| Formula | Space group | Functional | Result |
|---|---|---|---|
| barium strontium zirconium selenide BaSrZr2Se6 | P-6m2 | PBE+rVV10L | unit cell volume (10 atoms) 277.7 Å³; volume per atom 27.77 Å³ |
| intermetallic MgRu2Ga2 | P4/mbm | r²SCAN | unit cell volume (Z = 2) 150.1 Å³ |